Simulation summary

r²SCAN gives LaNi2In2 [C2/m] a minimum Ni–Ni interatomic distance of 2.51 Å, a shortest Ni–In distance of 2.64 Å and a shortest La–Ni distance of 2.73 Å.
r²SCAN predicts that TiIr5Al4 [P4/mmm] has a Ti 3d PDOS at E_F (states/eV/Ti atom) of 0.87, an Ir 5d PDOS at E_F (states/eV/Ir atom) of 0.17 and an Al 3p PDOS at E_F (states/eV/Al atom) of 0.056.
r²SCAN gives chalcopyrite GaAs0.5P0.5 (remark: signs depend on the cell's orientation) an ionic Pockels coefficient r41 of -0.66 pm/V and an ionic Pockels coefficient r63 of -0.67 pm/V.
r²SCAN gives the 193Ir Mössbauer spectrum of Ir3Ca2Si5 [C2/c] an average Mössbauer isomer shift (IS) referenced to iridium metal of 0.47 mm/s.
r²SCAN predicts that LaRhIr2B2 [Cmmm] has a mean Bader effective charge Q_B of La of 1.55 e, a mean Bader effective charge Q_B of Rh of -0.32 e, a mean Bader effective charge Q_B of Ir of -0.57 e and a mean Bader effective charge Q_B of B of -0.04 e.
r²SCAN+U gives CrInO4 [Cmcm] a net magnetization of 0.00 Bohr magnetons per atom.
LAK predicts that LaOs4Sb12 [Im-3] has a formation energy from the elements of -0.19 eV per atom.
PET-MAD-S 1.6 (machine-learned potential) gives the (11-20) Sn2SrAs2 surface [R-3m] (film 6.3 angstroms in thickness) a surface energy per unit area of 0.56 J m-2.